First-principles data

With DFT-PBEsol, we obtain for PdSeO4 [C2/c] (+3.6% uniaxial strain along [100], other dimensions held) an energy relative to the unstrained cell of 3.596 meV/atom and a uniaxial stress, positive in tension of 2.024 GPa.

With MACE-MPA-0+D3(BJ) (machine-learned potential), we obtain for La2YScO6 [P2_1/c] (under biaxial strain of +1.6% in the (001) plane) an energy relative to the unstrained cell of 5.801 meV/atom and a mean in-plane stress, positive in tension of 4.007 GPa.

With PET-OMAD-S (machine-learned potential), we obtain for In2Al3N3P2 [R3m] (+3% uniaxial strain along [0001]) an energy relative to the unstrained cell of 8.770 meV/atom and a uniaxial stress, positive in tension of 5.798 GPa.

Calculations on Ga2Sn4BiAs [Aem2] (under biaxial strain of +1.2% in the (001) plane) with DFT-HSE06 yield an energy relative to the unstrained cell of 1.961 meV/atom and a mean in-plane stress, positive in tension of 0.809 GPa.

Calculations on KRb3Sr4Bi4 [I4mm] (under biaxial strain of +3.6% in the (001) plane) with DFT-r2SCAN yield an energy relative to the unstrained cell of 7.460 meV/atom and a mean in-plane stress, positive in tension of 0.652 GPa.

With r2SCAN+D4, we obtain for Mg2AgF5 [Cmcm] (under biaxial strain of -1% in the (001) plane) an energy relative to the unstrained cell of 1.063 meV/atom and a mean in-plane stress, positive in tension of -1.401 GPa.

With DFT-r2SCAN, we obtain for AgAlO2 [P63/mmc] (+3% uniaxial strain along [0001], other dimensions held) an energy relative to the unstrained cell of 14.55 meV/atom and a uniaxial stress, positive in tension of 13.50 GPa.

With DFT-PBEsol, we obtain for MgZn4S3Se2 [R3m] (+3.6% strain applied along the [1-100] axis) an energy relative to the unstrained cell of 6.589 meV/atom and a uniaxial stress, positive in tension of 2.819 GPa.